First-principles data

Q: What does PBE+D3(BJ) give for a freestanding sheet of SSeW (P-3m1) (3-layer)?
A: The cleavage energy Ecl is 0.57 J/m2.

Q: What does MACE-MPA-0+D3(BJ) (machine-learned potential) give for a sheet of InGaSeTe (P3m1) (3 layers)?
A: The cleavage energy Ecl is 0.42 J/m2.

Task: estimate the PBE+D3(BJ) result for a freestanding sheet of ordered Zr0.5Ti0.5Se2 (P2/m) (1L).
Answer: cleavage energy Ecl 0.51 J/m2

Task: estimate the PBE+D3(BJ) result for a freestanding sheet of Bi2SSeTe (R3m) (3-layer).
Answer: cleavage energy Ecl 0.49 J/m2